Computed values

We ran PBEsol+DMFT at 600 K, paramagnetic on FeO (C2/c) (double counting: following, bands: pbesol, kelvin: 600) and found that its paramagnetic DFT+DMFT gap is 2.2 eV, its maximum persistent local magnetic moment along one axis in the paramagnetic state (DMFT) is 3.85 Bohr magnetons and its largest single-axis instantaneous local moment from dynamical mean-field theory is 3.87 Bohr magnetons.